Formula, Space group, System, Theory, Remark, Result
BiAlMg2O6, "R3, rhombohedral", -, HSE06+BSE, -, lowest direct exciton binding energy 0.541 eV; excitation energy of the lowest-lying bright excitonic state 2.788 eV; BSE refractive index at 589 nm 2.189
PaTlLiTe3, "P2_1/m, monoclinic", -, r²SCAN+rVV10, -, E_above_hull 30 meV per atom; cohesive energy (E_coh) 3.95 eV/atom; density 6.76 g/cm³; E_form (SOC) -0.863 eV/atom
U3PbK4O12, "Im-3m, cubic", -, r²SCAN, -, E_above_hull 3 meV per atom; cohesive energy (E_coh) 5.65 eV/atom; density 6.36 g/cm³; E_form (SOC) -2.828 eV/atom
MgZn3S4, Pm, -, r²SCAN, -, total (electronic + ionic) dielectric constant 8.0
CrLi2F6, "P2_1/c, monoclinic", -, r²SCAN+U, -, opposite-spin valence band edge below the VBM 1.24 eV; width of the fully spin-polarized energy window above the CBM 1.52 eV
Hf6NS, R-3, -, r²SCAN, -, unscreened Drude ħω_p 2.38 eV; minimum Drude plasma frequency over polarization directions 2.13 eV; lowest-energy plasmon 16.68 eV; solar absorptance at zero transmittance 47 %; VLT (10 nm film) 24 %; width of the energy range where the principal components of Re ε differ in sign 0.00 eV
PbAgHo, "P6_3mc, hexagonal", "(10-10) face, top layer a half-occupied layer of Ho, then AgPb", r²SCAN, -, WF 2.81 eV
SbTe3, "C2/m, monoclinic", -, r²SCAN+rVV10, -, "unscreened plasma frequency 9.56 eV; v_F,rms 14.1 ×10⁵ m/s; resistivity–mean free path product (ρλ) 7.70 ×10⁻¹⁶ Ω m²; min. plasma freq. 9.23 eV; highest plasma frequency ω_p in any direction 10.02 eV; ρλ product along the best axis 7.11 ×10⁻¹⁶ Ω m²"
Nb14S5, "Pnma, orthorhombic", -, r²SCAN, -, imaginary part of the interband dielectric function at 3 eV 20; imaginary part of the interband dielectric function at 5 eV 11
Ag4Br2Cl2F, "C2/m, monoclinic", -, HSE06, -, computed energy band gap 0.00 eV
SrGeV2O8, "C2/c, monoclinic", -, r²SCAN, -, Sr phonon band center 119 cm^-1; Ge phonon band center 268 cm^-1; V phonon band center 426 cm^-1; O phonon band center 456 cm^-1
Co2MgB2, "I4/mmm, tetragonal", "(101) face, top layer a half-occupied layer of Mg, then Co", r²SCAN, -, WF 4.00 eV
Cr2VB2, "P4/mbm, tetragonal", -, r²SCAN, -, bulk modulus B_0 301 GPa
TaRb2CsPo4, "I-42m, tetragonal", -, r²SCAN+rVV10 shifted to the HSE06 gap, -, long-wavelength index of refraction 2.43; electronic contribution to the dielectric constant 5.92; index of refraction at 589 nm 2.94; Δn (long-wavelength limit) 0.023; birefringence value (Δn) at λ = 589 nm 0.043; threshold energy for direct absorption of 1 per micrometer 1.75 eV
MgCuLaSe3, "P2_1/m, monoclinic", -, r²SCAN with spin–orbit coupling, "The undoped crystal's own electrons and holes change the coefficient by 10 μV/K or more up to 10¹⁸ per cm³ at 900 K, and the second set's often at heavier doping and lower temperature too. Those values hang on the gap, and on giving electrons and holes the same relaxation time. r2SCAN usually makes a gap too narrow. HSE06 gives these bands a gap of 1.49 eV", undoped Seebeck coefficient at 600 K in the density-of-states scattering model -782 μV K⁻¹; undoped Seebeck coefficient at 900 K in the density-of-states scattering model -532 μV K⁻¹
Ti2PbO6, "C2/m, monoclinic", (10-1) face, r²SCAN+U, -, γ_surf 0.86 J m⁻²
CdSrK2P2, "Pmc2_1, orthorhombic", -, r²SCAN+rVV10, -, E_above_hull 0.0 meV per atom; cohesive energy (E_coh) 2.78 eV/atom; density 3.55 g/cm³
Ba3SrSn2, Ibam, -, r²SCAN with spin–orbit coupling, "The undoped crystal's own electrons and holes change the coefficient by 10 μV/K or more up to 10¹⁸ per cm³ at 300 K, up to 10¹⁹ at 600 K and up to 10²⁰ at 900 K, and the second set's often at heavier doping and lower temperature too. Those values hang on the gap, and on giving electrons and holes the same relaxation time. r2SCAN usually makes a gap too narrow", intrinsic a-axis thermopower at 300 K -97 μV K⁻¹; intrinsic a-axis thermopower at 600 K 31 μV K⁻¹; intrinsic a-axis thermopower at 900 K 94 μV K⁻¹; undoped b-axis Seebeck coefficient at 600 K -273 μV K⁻¹; undoped b-axis Seebeck coefficient at 900 K -229 μV K⁻¹
nickel antimonide (10-11) (P6_3/mmc) with a Mo3B2(100) (P4/mbm) overlayer, -, -, r²SCAN+rVV10, -, ideal work of separation (W_sep) 3.95 J m⁻²; minimum atom–atom distance between film and substrate 1.98 angstrom; contact potential V_c -0.62 eV
AuZn8Ga2, C2/m, -, r²SCAN, -, formation energy from the elements -0.01 eV/atom
tin selenide (010) (Cmcm) with an aluminum(100) (Fm-3m) overlayer, -, -, r²SCAN+rVV10, -, minimum atom–atom distance between film and substrate 2.94 angstrom; interfacial dipole 0.219 eV
Zn6Y5Ca, "Cmmm, orthorhombic", -, r²SCAN, -, Y 4d orbital occupancy per atom 2.6; occupied Y 4d band center relative to the Fermi level -1.71 eV; Zn 3d orbital occupancy per atom 9.9; occupied Zn 3d band center relative to the Fermi level -7.19 eV
PdNi3Si4, "P2_1/m, monoclinic", -, r²SCAN, -, mean coefficient of linear thermal expansion at 100 K 4.7 ppm/K; mean coefficient of linear thermal expansion at 200 K 8.5 ppm/K; mean coefficient of linear thermal expansion at 300 K 9.8 ppm/K; mean coefficient of linear thermal expansion at 400 K 10.4 ppm/K; mean coefficient of linear thermal expansion at 500 K 10.7 ppm/K; mean coefficient of linear thermal expansion at 700 K 11.0 ppm/K
LaBa3, "Pmm2, orthorhombic", -, HSE06, -, computed energy band gap 0.00 eV